Computed values

formula  space group  system  theory  remark  result
Sr2Au4Zn2Ga  I4/mmm  -  r2SCAN  -  N(EF) with SOC 0.37 per eV per atom
Ga2V2S5  R3m  -  r2SCAN  -  incompressibility 32 GPa
Y3GaO6  Cmc21  +2.4% uniaxial strain along [100]  r2SCAN  -  strain energy Es 5.055 meV/atom; uniaxial stress σ (positive in tension) 5.296 GPa
BiPd2Se3  P-3m1  -  r2SCAN  -  mean imaginary part of the interband dielectric function from 800 to 2500 nm 40
V4MnRh5  P4/mmm  -  r2SCAN  -  ΔHf -0.42 eV atom⁻¹
SnSbBS4  P2_1  -  r²SCAN+rVV10  -  tin phonon band centre 87 1/cm; antimony phonon band centre 112 1/cm; boron phonon band centre 646 1/cm; sulfur phonon band centre 240 1/cm
CsTbZnSe3  Cmcm  interstitial H, in the growth that favours it most  r²SCAN+rVV10 with HSE06 band edges  -  charge-state +1 formation energy (EF at the VB maximum) 0.52 eV; charge-state 0 formation energy (EF at the VB maximum) 2.67 eV; charge-state -1 formation energy (EF at the VB maximum) 3.92 eV
Mg3TeO6  R3  interstitial O  HSE06  -  (-/2-) thermodynamic transition level above the valence band edge 4.39 eV; (-/2-) thermodynamic transition level below the conduction band edge 0.64 eV
stannite-type CuZn2GaS4  -  Si substituting for Ga, growth conditions giving the lowest defect formation energy  r²SCAN with HSE06 band edges  -  charge-state +1 formation energy (EF at the VB maximum) -0.77 eV; charge-state -1 formation energy (EF at the VB maximum) 4.26 eV
ErCo3Si2  Imma  -  r2SCAN  metallic, and in good metals electrons carry most of the heat  Pugh's ratio B/G 1.55; speed of sound (longitudinal) 6.42 km s⁻¹; vt 3.78 km s⁻¹; average acoustic velocity 4.19 km s⁻¹; Debye temp. 529 K; minimum lattice thermal conductivity κ_min 1.4 W/mK
CuFeCrS4  P4_122  -  r2SCAN  -  Cu 3d contribution to N(EF) in states per eV per Cu atom 0.064; Fe 3d contribution to N(EF) in states per eV per Fe atom 0.37; Cr 3d contribution to N(EF) in states per eV per Cr atom 0.053; S 3p contribution to N(EF) in states per eV per S atom 0.062
monoclinic ZrO2  P21/c  C on O's site next to Nb on Zr's site  r2SCAN  -  minimum energy found with respect to the nearest pair for charge -1 and defect–defect distance 4.63 Å 1.01 eV; minimum energy found with respect to the nearest pair for charge -1 and defect–defect distance 4.94 Å 1.03 eV